DFT results

compound & symmetry & system & method & remark & result \\
\hline
NiIr2Zn4 & I4/mmm & 193Ir Mössbauer resonance & DFT (r2SCAN) & - & isomer shift at Ir nuclei with respect to a metallic Ir absorber -0.68 mm/s \\
SnS on GaS & - & - & r²SCAN+rVV10 with HSE06 band edges & this method failed a lab check: barrier for holes & Ev(GaS) - Ev(SnS) -1.74 eV \\
Sr3CdIrO6 & R-3c & - & DFT (r2SCAN) & - & pressure shift rate of the highest-frequency vibrational mode 4.8 cm-1/GPa; Grueneisen coefficient of the highest-lying vibrational mode 0.92; smallest Gruneisen parameter of phonon modes at 50 cm-1 and above 0.67; elastic bulk modulus 115 GPa \\
Co2Ni & I4_1/amd & - & DFT (r2SCAN) & - & principal component of the electric field gradient at the nickel site -0.27 ×10²¹ V/m²; Ni quadrupolar asymmetry parameter ηQ 0.83; magnitude of e²qQ/h at the Ni site 1.06 MHz; highest Ni NQR frequency 0.588 MHz \\
Sr2NiZn2P3 & P6_3/mmc & - & DFT (r2SCAN) & - & shear elastic modulus 46.8 GPa; elastic modulus 116 GPa; Poisson's ratio 0.24; theoretical density 4.71 g/cc; bulk modulus 74.9 GPa; A^U 0.11 \\
Sn3S2Se2Te2 & P3m1 & - & rVV10 & - & frequency of the lowest Γ-point optical mode (negative values denote imaginary frequencies) 17.81 cm^-1 \\
ordered NaGaTe0.5Se1.5 & C2 & - & r²SCAN+rVV10 & - & average Bader volume of Na 10.7 Å³; average Bader volume of Ga 15.2 Å³; average Bader volume of Te 48.6 Å³; average Bader volume of Se 39.5 Å³ \\
BaPdTeO6 & P312 & calculated at 600 K & DFT (r2SCAN) & - & cubic anharmonic force as a percentage of the harmonic force at classical thermal displacements 19; four-phonon percentage of the total scattering rate of heat-carrying phonons 11; coherences' conductivity κC as a percentage of total lattice thermal conductivity 6 \\
SrNiF5 & P21/c & - & r²SCAN+U & - & effective mass of holes at 2° to the c-axis 0.93 m_e; hole eff. mass (2° from bc-plane normal) 31 m_e \\
NpCr2Si2C & P4/mmm & - & DFT (r2SCAN) & - & lowest plasmon excitation energy 17.33 eV; αs (opaque sample) 50 %; T_vis of a 10 nm film 24 %; width of the hyperbolic frequency range 0.00 eV \\
amorphous Ge0.44Te0.31Sb0.14Se0.11 & - & - & r²SCAN+rVV10 & a learned potential made the glass & isochoric specific heat capacity from harmonic phonons at 500 K 0.253 J/g·K; isochoric specific heat capacity from harmonic phonons at 600 K 0.254 J/g·K \\
TiRhAl & P6_3/mmc & - & DFT (PBEsol) & - & V/N 14.4 Å³/atom \\
ordered ZnSe0.5S0.5 & P-4m2 & - & DFT (r2SCAN) & - & n (E ⊥ c) 2.428; n (E ∥ c) 2.426 \\
Rb3Y2CrSe6 & C2/m & - & r²SCAN+rVV10 & - & saturation magnetic polarisation Js 0.10 T \\
YZr2Rh3 & P4/mmm & - & DFT (r2SCAN) & - & minimum zirconium–rhodium bond distance d_min 2.75 angstrom; minimum yttrium–rhodium bond distance d_min 3.07 angstrom \\
Rb2SrSn2Se4 (010) & C2/m & 8.4 Å slab & HISS & doubtful: it includes the strain energy of another functional's geometry & γ_surf 0.23 J/m2 \\